Hg2Mg3SSe4 (R3m), +1.6% uniaxial strain along [0001]
functional: PET-MAD-S 1.6 (machine-learned potential)
atomic volume: 27 Å³ per atom

Lu2CCl2 (R-3m), at 1.5 GPa
functional: MS1
theoretical band gap: 1.1 eV